Compound & Symmetry & Theory & Result \\
\hline
tetragonal MnGe$_{2}$ & I4/mcm, #140 & r2SCAN & shear modulus 67 GPa; Young's modulus 160 GPa \\
In3Ga2Bi2 & C2/m & r²SCAN+rVV10 & shear modulus 6.3 GPa; Young's modulus 18.0 GPa; Poisson ratio 0.42; density 7.79 g/cm³; hydrostatic bulk modulus 35.5 GPa; universal anisotropy index 3.3 \\
tetragonal ordered InSb$_{0.5}$P$_{0.5}$ & I-42d, #122 & r2SCAN & shear modulus 28 GPa; Young's modulus 71 GPa \\
hexagonal Ti$_{3}$GeN$_{2}$ & P6$_{3}$/mmc, #194 & r2SCAN & shear modulus 125 GPa; Young's modulus 312 GPa; Poisson ratio 0.25; density 5.83 g/cm³; hydrostatic bulk modulus 210 GPa; universal anisotropy index 0.09 \\
Ag1 F6 Si1 & P-1 & r2SCAN & shear modulus 19.3 GPa; Young's modulus 48.7 GPa; Poisson ratio 0.26; density 4.30 g/cm³; hydrostatic bulk modulus 31.7 GPa; universal anisotropy index 5.8 \\
rhombohedral LaCu$_{3}$S$_{3}$ & R-3, #148 & r2SCAN & shear modulus 32.9 GPa; Young's modulus 86.7 GPa; Poisson ratio 0.32; density 5.37 g/cm³; hydrostatic bulk modulus 78.8 GPa; universal anisotropy index 0.88 \\
monoclinic C$_{6}$H$_{8}$N$_{4}$O$_{2}$ & P2$_{1}$/c, #14 & r²SCAN+rVV10 & shear modulus 18.4 GPa; Young's modulus 45.7 GPa; Poisson ratio 0.24; density 1.81 g/cm³; hydrostatic bulk modulus 24.7 GPa; universal anisotropy index 2.3 \\
V4IrGaC2 & P-6m2 & r2SCAN & shear modulus 155 GPa; Young's modulus 382 GPa; Poisson ratio 0.23; density 8.81 g/cm³; hydrostatic bulk modulus 237 GPa; universal anisotropy index 0.00 \\